Simulation summary

Formula	Symmetry	System	experiment	Functional	Result
Na3Cd2OsO6	C2/m, No. 12	-	-	DFT-r2SCAN	density 6.49 g/cm³; decomposition energy (negative if stable) 0 meV atom⁻¹; cohesive energy per atom 4.03 eV atom⁻¹
LiBH3	C2/m, No. 12	-	-	DFT-r2SCAN	density 0.95 g/cm³; decomposition energy (negative if stable) 10 meV atom⁻¹; cohesive energy per atom 3.33 eV atom⁻¹
K2TiO3	Cmcm	-	density = 3.1 g/cm³ (orthorhombic, 298 K)	DFT-r2SCAN	density 3.04 g/cm³; decomposition energy (negative if stable) -49 meV atom⁻¹; cohesive energy per atom 5.14 eV atom⁻¹
RuOs3Al4	Im-3m, No. 229	-	-	DFT-PBEsol	density 12.10 g/cm³; average nearest-neighbor distance 2.590 Å; length of lattice vector a 5.982 Å; average distance from Os to its 8 nearest neighbors 2.590 Å; average distance from Ru to its 8 nearest neighbors 2.590 Å
Al6CrGeO11(OH)3	P1, No. 1	-	-	r2SCAN+U	density 4.25 g/cm³; decomposition energy (negative if stable) 44 meV atom⁻¹
TiCrAlC	P-6m2, No. 187	-	-	DFT-r2SCAN	density 4.59 g/cm³; cohesive energy per atom 5.30 eV atom⁻¹; DOS at the Fermi level 0.278 per eV per atom
KBi3O4I2	Amm2, No. 38	-	-	DFT-r2SCAN	density 7.15 g/cm³; decomposition energy (negative if stable) 17 meV atom⁻¹; cohesive energy per atom 3.48 eV atom⁻¹
CsCo2O(BO3)	P-62c, No. 190	-	-	DFT-r2SCAN	density 4.61 g/cm³; decomposition energy (negative if stable) 110 meV atom⁻¹; cohesive energy per atom 5.16 eV atom⁻¹
Li4LaAl8	I4/mmm, No. 139	-	-	DFT-PBE	density 2.81 g/cm³; cohesive energy per atom 3.16 eV atom⁻¹; DOS at the Fermi level 0.32 per eV per atom
Pb5CuF12	Amm2, No. 38	-	-	DFT-r2SCAN	density 7.78 g/cm³; decomposition energy (negative if stable) 8 meV atom⁻¹; cohesive energy per atom 4.02 eV atom⁻¹
MnB2O4	Pbcn, No. 60	-	-	r2SCAN+U	density 3.27 g/cm³; decomposition energy (negative if stable) 50 meV atom⁻¹
Ag3Co2F7	P1, No. 1	-	-	r2SCAN+U	density 5.94 g/cm³; decomposition energy (negative if stable) 27 meV atom⁻¹
Sb4SeS2Te3	Cm, No. 8	-	-	DFT-PBEsol	density 5.999 g/cm³; average nearest-neighbor distance 2.824 Å; length of lattice vector a 19.39 Å; unit-cell parameter b 4.101 Å; cell parameter along the c axis 7.101 Å; β (conventional cell) 96.65 °
LaNiSi	I41md, No. 109	-	-	DFT-r2SCAN	density 6.11 g/cm³; cohesive energy per atom 5.15 eV atom⁻¹; DOS at the Fermi level 0.81 per eV per atom
Al2UO6	P42/mnm, No. 136	-	-	DFT-r2SCAN	density 6.71 g/cm³; decomposition energy (negative if stable) 55 meV atom⁻¹; cohesive energy per atom 6.52 eV atom⁻¹
Mg7Ag13	P2/m, No. 10	-	-	DFT-r2SCAN	density 7.31 g/cm³; decomposition energy (negative if stable) 36 meV atom⁻¹; cohesive energy per atom 2.59 eV atom⁻¹; DOS at the Fermi level 0.28 per eV per atom
CuGa2I7	P1, No. 1	-	-	r2SCAN+rVV10	density 4.90 g/cm³; decomposition energy (negative if stable) 5 meV atom⁻¹; cohesive energy per atom 2.52 eV atom⁻¹
TaRh2B2	P31	no spin	-	DFT-PBE	density 10.92 g/cm³; cohesive energy per atom 6.68 eV atom⁻¹; DOS at the Fermi level 0.51 per eV per atom
LaPdO2	P4/mmm	-	-	DFT-r2SCAN	density 8.03 g/cm³; decomposition energy (negative if stable) 344 meV atom⁻¹; cohesive energy per atom 5.59 eV atom⁻¹; DOS at the Fermi level 0.27 per eV per atom
K2Pd5Se6	R-3m, No. 166	-	-	DFT-r2SCAN	density 6.03 g/cm³; cohesive energy per atom 3.51 eV atom⁻¹; DOS at the Fermi level 0.195 per eV per atom
Co2BS4	Fd-3m	-	-	DFT-PBE	density 4.53 g/cm³; decomposition energy (negative if stable) 173 meV atom⁻¹; cohesive energy per atom 4.35 eV atom⁻¹; DOS at the Fermi level 0.44 per eV per atom
Cs2PdSb2	Cmcm, No. 63	-	-	r2SCAN+rVV10	density 5.32 g/cm³; decomposition energy (negative if stable) -40 meV atom⁻¹; cohesive energy per atom 2.94 eV atom⁻¹
Mn2MoN3	P63/mmc, No. 194	-	-	DFT-r2SCAN	density 7.04 g/cm³; DOS at the Fermi level 0.285 per eV per atom
VRh3Ir4	P4/mmm, No. 123	-	-	DFT-r2SCAN	density 16.95 g/cm³; decomposition energy (negative if stable) 34 meV atom⁻¹; cohesive energy per atom 6.44 eV atom⁻¹; DOS at the Fermi level 0.89 per eV per atom
K3Co4F13	I4/mmm, No. 139	-	-	DFT-r2SCAN	density 3.94 g/cm³; cohesive energy per atom 4.12 eV atom⁻¹
Ti2VIr2B2	Cmmm, No. 65	-	-	DFT-r2SCAN	density 11.04 g/cm³; decomposition energy (negative if stable) 97 meV atom⁻¹; cohesive energy per atom 6.67 eV atom⁻¹; DOS at the Fermi level 0.55 per eV per atom
MgVO4H2	P21/c, No. 14	-	-	r2SCAN+D3	density 3.77 g/cm³; decomposition energy (negative if stable) 53 meV atom⁻¹
WAl3	C2/m, No. 12	-	-	DFT-r2SCAN	density 7.35 g/cm³; cohesive energy per atom 4.89 eV atom⁻¹; DOS at the Fermi level 0.038 per eV per atom
Na3SrNbO5	C2/m, No. 12	-	-	r2SCAN+rVV10	density 3.90 g/cm³; decomposition energy (negative if stable) 41 meV atom⁻¹; cohesive energy per atom 5.18 eV atom⁻¹
full-Heusler Sr2AuBi	-	-	-	r2SCAN+rVV10	density 7.80 g/cm³; decomposition energy (negative if stable) 39 meV atom⁻¹; cohesive energy per atom 3.53 eV atom⁻¹
K2NiF4-type Ba2RuO4	I4/mmm, No. 139	-	-	DFT-r2SCAN	density 6.82 g/cm³; decomposition energy (negative if stable) -18 meV atom⁻¹; cohesive energy per atom 5.40 eV atom⁻¹; DOS at the Fermi level 0.28 per eV per atom
LiSr4As2Te	I4/mcm, No. 140	-	-	DFT-PBE	density 4.04 g/cm³; decomposition energy (negative if stable) 136 meV atom⁻¹; cohesive energy per atom 3.09 eV atom⁻¹; DOS at the Fermi level 0.11 per eV per atom